| formula | space group | theory | result |
|---|---|---|---|
| Mg2NiCu | P4/mmm | r²SCAN | unscreened Drude plasma frequency ħω_p 6.24 eV; smallest principal value of unscreened ħω_p 6.17 eV; lowest plasmon excitation energy 13.88 eV; plasmonic quality factor −ε1/ε2 at 633 nm 0.51; solar absorptivity of the opaque material 26 %; VLT (10 nm film) 26 % |
| K6Na2MnW6O24·12H2O | #166 | r2SCAN+U | mean force-constant self-term for K 38 N/m; mean force-constant self-term for Na 62 N/m; mean force-constant self-term for Mn 430 N/m; mean force-constant self-term for W 790 N/m; mean force-constant self-term for O 356 N/m; mean force-constant self-term for H 271 N/m |